First-principles data

Ca2RuZn6 (space group P-3m1) by r²SCAN → reflectance (450 nm) 65 %, reflectance (550 nm) 64 %, reflectance (633 nm) 65 %, reflectance (650 nm) 65 %
AlMn$_{2}$Sc (space group P4mm) by r²SCAN → reflectance (450 nm) 48 %, reflectance (550 nm) 60 %, reflectance (633 nm) 59 %, reflectance (650 nm) 59 %
Au$_{5}$GeLa$_{6}$ (space group Immm) by r²SCAN → reflectance (450 nm) 47 %, reflectance (550 nm) 55 %, reflectance (633 nm) 61 %, reflectance (650 nm) 62 %
CuRh$_{2}$Y$_{2}$ (space group C2/c) by r²SCAN → reflectance (450 nm) 51 %, reflectance (550 nm) 53 %, reflectance (633 nm) 53 %, reflectance (650 nm) 53 %
AgBa$_{2}$Sn$_{4}$Zn$_{3}$ (space group P$\bar{4}$m2) by r²SCAN → reflectance (450 nm) 55 %, reflectance (550 nm) 52 %, reflectance (633 nm) 50 %, reflectance (650 nm) 50 %
Ge$_{3}$Ta$_{3}$Ti$_{2}$ (space group P6$_{3}$/mcm) by r²SCAN → reflectance (450 nm) 48 %, reflectance (550 nm) 55 %, reflectance (633 nm) 50 %, reflectance (650 nm) 50 %
NbCr2P (space group Cmcm) by r²SCAN → reflectance (450 nm) 53 %, reflectance (550 nm) 52 %, reflectance (633 nm) 55 %, reflectance (650 nm) 54 %
Hf$_{2}$ScZr (space group R3m) by r²SCAN → reflectance (450 nm) 50 %, reflectance (550 nm) 55 %, reflectance (633 nm) 55 %, reflectance (650 nm) 55 %